| crystal | theory | change in stacking fault energy per unit solute concentration [mJ/m² per at.%] | γ<sub>SFE</sub> (pure host metal) [mJ/m²] | volume change per dissolved impurity atom [Å^3] |
|---|---|---|---|---|
| Cl in Ag | r2SCAN | -2.168 | 18.212 | 6.503 |